Calculated properties

Task: estimate the r²SCAN result for RbCoC4O4 (No. 15).
Answer: Rb 4p PDOS per atom integrated over occupied states 6.0, centroid of the occupied Rb 4p PDOS (E_VBM = 0) -10.29 eV, Co 3d PDOS per atom integrated over occupied states 7.8, centroid of the occupied Co 3d PDOS (E_VBM = 0) -1.65 eV, C 2p PDOS per atom integrated over occupied states 2.3 and centroid of the occupied C 2p PDOS (E_VBM = 0) -5.29 eV

Task: estimate the r²SCAN result for Rb3Ac(AsO4)2 (P-3m1).
Answer: As 4s PDOS per atom integrated over occupied states 0.5, centroid of the occupied As 4s PDOS (E_VBM = 0) -7.49 eV, As 4p PDOS per atom integrated over occupied states 1.2, centroid of the occupied As 4p PDOS (E_VBM = 0) -4.02 eV, O 2p PDOS per atom integrated over occupied states 4.9 and centroid of the occupied O 2p PDOS (E_VBM = 0) -1.77 eV

Task: estimate the r²SCAN result for Sc3Mg2Zn2 (C2/m).
Answer: Sc 3d PDOS per atom integrated over occupied states 2.2, barycentre of the filled part of the Sc 3d band referenced to the Fermi energy -1.11 eV, Zn 3d PDOS per atom integrated over occupied states 9.9 and barycentre of the filled part of the Zn 3d band referenced to the Fermi energy -7.24 eV

Q: What does r²SCAN+rVV10 give for K3Ag3CdBr8 (R-3m)?
A: The Br 4p PDOS per atom integrated over occupied states is 5.7 and the centroid of the occupied Br 4p PDOS (E_VBM = 0) is -2.13 eV.

Q: What does r²SCAN give for Ru2ZnSn (No. 225)?
A: The Ru 4d PDOS per atom integrated over occupied states is 7.7, the barycentre of the filled part of the Ru 4d band referenced to the Fermi energy is -1.87 eV, the Zn 3d PDOS per atom integrated over occupied states is 10, the barycentre of the filled part of the Zn 3d band referenced to the Fermi energy is -7.02 eV, the Sn 5s PDOS per atom integrated over occupied states is 1.3 and the barycentre of the filled part of the Sn 5s band referenced to the Fermi energy is -8.38 eV.

Task: estimate the r²SCAN result for LaAu2AlGe (No. 129).
Answer: La 5d PDOS per atom integrated over occupied states 2.2, barycentre of the filled part of the La 5d band referenced to the Fermi energy -2.51 eV, La 4f PDOS per atom integrated over occupied states 0.2, barycentre of the filled part of the La 4f band referenced to the Fermi energy -1.96 eV, Au 5d PDOS per atom integrated over occupied states 9.5 and barycentre of the filled part of the Au 5d band referenced to the Fermi energy -5.35 eV

Q: What does r²SCAN give for Mg2AgGa7 (No. 115)?
A: The Ag 4d PDOS per atom integrated over occupied states is 9.7, the barycentre of the filled part of the Ag 4d band referenced to the Fermi energy is -5.70 eV, the Ga 4s PDOS per atom integrated over occupied states is 1.1, the barycentre of the filled part of the Ga 4s band referenced to the Fermi energy is -6.81 eV, the Ga 4p PDOS per atom integrated over occupied states is 2.4 and the barycentre of the filled part of the Ga 4p band referenced to the Fermi energy is -3.81 eV.

Task: estimate the r²SCAN+U result for LaCrSnO6 (No. 163).
Answer: La 5d PDOS per atom integrated over occupied states 1.0, centroid of the occupied La 5d PDOS (E_VBM = 0) -3.05 eV, La 4f PDOS per atom integrated over occupied states 0.2, centroid of the occupied La 4f PDOS (E_VBM = 0) -2.00 eV, Cr 3d PDOS per atom integrated over occupied states 3.8 and centroid of the occupied Cr 3d PDOS (E_VBM = 0) -3.69 eV

Q: What does r²SCAN+rVV10 give for LaZnSb (No. 156)?
A: The Sb 5s PDOS per atom integrated over occupied states is 1.6, the barycentre of the filled part of the Sb 5s band referenced to the Fermi energy is -10.32 eV, the Sb 5p PDOS per atom integrated over occupied states is 4.0 and the barycentre of the filled part of the Sb 5p band referenced to the Fermi energy is -3.42 eV.

Task: estimate the r²SCAN result for Sr2Cu3Ga (No. 69).
Answer: Cu 3d PDOS per atom integrated over occupied states 9.8, barycentre of the filled part of the Cu 3d band referenced to the Fermi energy -2.94 eV, Ga 4s PDOS per atom integrated over occupied states 1.6, barycentre of the filled part of the Ga 4s band referenced to the Fermi energy -6.14 eV, Ga 4p PDOS per atom integrated over occupied states 3.0 and barycentre of the filled part of the Ga 4p band referenced to the Fermi energy -1.81 eV

Q: What does r²SCAN give for RbBaScSi3O9 (No. 14)?
A: The Si 3p PDOS per atom integrated over occupied states is 0.9, the centroid of the occupied Si 3p PDOS (E_VBM = 0) is -3.98 eV, the O 2p PDOS per atom integrated over occupied states is 5.2 and the centroid of the occupied O 2p PDOS (E_VBM = 0) is -2.17 eV.

Task: estimate the r²SCAN result for ThPa2O6 (No. 164).
Answer: Th 6d PDOS per atom integrated over occupied states 1.3, barycentre of the filled part of the Th 6d band referenced to the Fermi energy -6.91 eV, Th 5f PDOS per atom integrated over occupied states 0.7, barycentre of the filled part of the Th 5f band referenced to the Fermi energy -5.58 eV, Pa 6d PDOS per atom integrated over occupied states 1.4 and barycentre of the filled part of the Pa 6d band referenced to the Fermi energy -7.05 eV

Q: What does r²SCAN+U give for CaNi2O4 (No. 15)?
A: The Ni 3d PDOS per atom integrated over occupied states is 8.1, the centroid of the occupied Ni 3d PDOS (E_VBM = 0) is -3.44 eV, the O 2p PDOS per atom integrated over occupied states is 5.1 and the centroid of the occupied O 2p PDOS (E_VBM = 0) is -2.86 eV.

Task: estimate the r²SCAN+rVV10 result for CoSc7I12 (No. 148).
Answer: Co 3d PDOS per atom integrated over occupied states 7.8, centroid of the occupied Co 3d PDOS (E_VBM = 0) -1.83 eV, Sc 3d PDOS per atom integrated over occupied states 1.8, centroid of the occupied Sc 3d PDOS (E_VBM = 0) -2.25 eV, I 5p PDOS per atom integrated over occupied states 5.4 and centroid of the occupied I 5p PDOS (E_VBM = 0) -3.87 eV

Task: estimate the r²SCAN result for Fe2Rh6Ir (No. 12).
Answer: Fe 3d PDOS per atom integrated over occupied states 6.5, barycentre of the filled part of the Fe 3d band referenced to the Fermi energy -3.35 eV, Rh 4d PDOS per atom integrated over occupied states 8.2, barycentre of the filled part of the Rh 4d band referenced to the Fermi energy -2.99 eV, Ir 5d PDOS per atom integrated over occupied states 7.8 and barycentre of the filled part of the Ir 5d band referenced to the Fermi energy -3.63 eV

Task: estimate the r²SCAN+rVV10 result for Dy7C2OI12 (P-1).
Answer: Dy 5d PDOS per atom integrated over occupied states 1.7, centroid of the occupied Dy 5d PDOS (E_VBM = 0) -3.73 eV, C 2p PDOS per atom integrated over occupied states 3.0, centroid of the occupied C 2p PDOS (E_VBM = 0) -4.07 eV, O 2p PDOS per atom integrated over occupied states 4.8 and centroid of the occupied O 2p PDOS (E_VBM = 0) -6.50 eV

Q: What does r²SCAN give for CrPd12Ga3 (No. 123)?
A: The Ga 4p PDOS per atom integrated over occupied states is 1.9 and the barycentre of the filled part of the Ga 4p band referenced to the Fermi energy is -3.86 eV.

Task: estimate the r²SCAN result for TlCaF5 (C2/c).
Answer: Tl 6s PDOS per atom integrated over occupied states 0.6, centroid of the occupied Tl 6s PDOS (E_VBM = 0) -4.15 eV, Tl 6p PDOS per atom integrated over occupied states 0.5, centroid of the occupied Tl 6p PDOS (E_VBM = 0) -2.04 eV, F 2p PDOS per atom integrated over occupied states 5.7 and centroid of the occupied F 2p PDOS (E_VBM = 0) -1.08 eV

Task: estimate the r²SCAN result for TiPtSi (No. 216).
Answer: Ti 3d PDOS per atom integrated over occupied states 2.8, centroid of the occupied Ti 3d PDOS (E_VBM = 0) -1.91 eV, Pt 5d PDOS per atom integrated over occupied states 8.8, centroid of the occupied Pt 5d PDOS (E_VBM = 0) -4.36 eV, Si 3p PDOS per atom integrated over occupied states 3.2 and centroid of the occupied Si 3p PDOS (E_VBM = 0) -3.00 eV

Q: What does r²SCAN give for MnGa4 (Im-3m)?
A: The Mn 3d PDOS per atom integrated over occupied states is 6.0, the barycentre of the filled part of the Mn 3d band referenced to the Fermi energy is -2.50 eV, the Ga 4s PDOS per atom integrated over occupied states is 1.1, the barycentre of the filled part of the Ga 4s band referenced to the Fermi energy is -6.54 eV, the Ga 4p PDOS per atom integrated over occupied states is 2.0 and the barycentre of the filled part of the Ga 4p band referenced to the Fermi energy is -3.77 eV.

Task: estimate the r²SCAN result for Ag6AuIn2 (No. 12).
Answer: In 5p PDOS per atom integrated over occupied states 2.6 and barycentre of the filled part of the In 5p band referenced to the Fermi energy -3.45 eV

Q: What does r²SCAN give for Mg8Ga2Al (No. 71)?
A: The Ga 4s PDOS per atom integrated over occupied states is 1.7, the barycentre of the filled part of the Ga 4s band referenced to the Fermi energy is -6.54 eV, the Ga 4p PDOS per atom integrated over occupied states is 3.9, the barycentre of the filled part of the Ga 4p band referenced to the Fermi energy is -2.59 eV, the Al 3p PDOS per atom integrated over occupied states is 3.8 and the barycentre of the filled part of the Al 3p band referenced to the Fermi energy is -2.54 eV.

Q: What does r²SCAN give for Cu2FeZr3S8 (No. 166)?
A: The Cu 3d PDOS per atom integrated over occupied states is 9.7, the centroid of the occupied Cu 3d PDOS (E_VBM = 0) is -2.20 eV, the Fe 3d PDOS per atom integrated over occupied states is 6.3, the centroid of the occupied Fe 3d PDOS (E_VBM = 0) is -3.48 eV, the Zr 4d PDOS per atom integrated over occupied states is 2.6 and the S 3p PDOS per atom integrated over occupied states is 4.7.

Task: estimate the r²SCAN result for AcZnTaO5 (No. 15).
Answer: Ta 5d PDOS per atom integrated over occupied states 2.3, centroid of the occupied Ta 5d PDOS (E_VBM = 0) -3.72 eV, O 2p PDOS per atom integrated over occupied states 4.9 and centroid of the occupied O 2p PDOS (E_VBM = 0) -2.28 eV

Task: estimate the r²SCAN result for ordered Ba0.5Ca0.5Zn (No. 123).
Answer: Ba 5p PDOS per atom integrated over occupied states 6.0, barycentre of the filled part of the Ba 5p band referenced to the Fermi energy -14.07 eV, Zn 3d PDOS per atom integrated over occupied states 10 and barycentre of the filled part of the Zn 3d band referenced to the Fermi energy -7.20 eV

Task: estimate the r²SCAN result for MnFeRuSi (No. 216).
Answer: Mn 3d PDOS per atom integrated over occupied states 5.7, barycentre of the filled part of the Mn 3d band referenced to the Fermi energy -2.70 eV, Fe 3d PDOS per atom integrated over occupied states 7.0, barycentre of the filled part of the Fe 3d band referenced to the Fermi energy -1.87 eV, Ru 4d PDOS per atom integrated over occupied states 7.6 and barycentre of the filled part of the Ru 4d band referenced to the Fermi energy -3.18 eV

Q: What does r²SCAN give for Ti2CoAs (No. 11)?
A: The Ti 3d PDOS per atom integrated over occupied states is 2.9, the barycentre of the filled part of the Ti 3d band referenced to the Fermi energy is -1.92 eV, the Co 3d PDOS per atom integrated over occupied states is 7.9, the barycentre of the filled part of the Co 3d band referenced to the Fermi energy is -2.07 eV, the As 4s PDOS per atom integrated over occupied states is 1.6 and the barycentre of the filled part of the As 4s band referenced to the Fermi energy is -12.22 eV.

Task: estimate the r²SCAN result for SrCe(AsO4)2 (No. 82).
Answer: Ce 5d PDOS per atom integrated over occupied states 1.3, centroid of the occupied Ce 5d PDOS (E_VBM = 0) -3.16 eV, Ce 4f PDOS per atom integrated over occupied states 0.8, centroid of the occupied Ce 4f PDOS (E_VBM = 0) -1.26 eV, As 4s PDOS per atom integrated over occupied states 0.6 and centroid of the occupied As 4s PDOS (E_VBM = 0) -7.89 eV

Task: estimate the r²SCAN+rVV10 result for Ge3AsTe6 (P21/m).
Answer: Ge 4s PDOS per atom integrated over occupied states 1.8, barycentre of the filled part of the Ge 4s band referenced to the Fermi energy -7.76 eV, Ge 4p PDOS per atom integrated over occupied states 2.3, barycentre of the filled part of the Ge 4p band referenced to the Fermi energy -4.08 eV, As 4s PDOS per atom integrated over occupied states 1.9 and barycentre of the filled part of the As 4s band referenced to the Fermi energy -10.96 eV

Task: estimate the r²SCAN result for La2NiIr3Ge4 (No. 115).
Answer: Ir 5d PDOS per atom integrated over occupied states 8.1, barycentre of the filled part of the Ir 5d band referenced to the Fermi energy -2.93 eV, Ge 4s PDOS per atom integrated over occupied states 1.4, barycentre of the filled part of the Ge 4s band referenced to the Fermi energy -9.25 eV, Ge 4p PDOS per atom integrated over occupied states 2.8 and barycentre of the filled part of the Ge 4p band referenced to the Fermi energy -3.73 eV

Task: estimate the r²SCAN result for Ag3Ga2Sn2 (No. 2).
Answer: Ag 4d PDOS per atom integrated over occupied states 9.8, barycentre of the filled part of the Ag 4d band referenced to the Fermi energy -5.13 eV, Ga 4s PDOS per atom integrated over occupied states 1.3, barycentre of the filled part of the Ga 4s band referenced to the Fermi energy -6.23 eV, Ga 4p PDOS per atom integrated over occupied states 2.2 and barycentre of the filled part of the Ga 4p band referenced to the Fermi energy -3.74 eV

Task: estimate the r²SCAN result for MgAg7Zn2Sb2 (No. 65).
Answer: Sb 5p PDOS per atom integrated over occupied states 4.1 and barycentre of the filled part of the Sb 5p band referenced to the Fermi energy -3.28 eV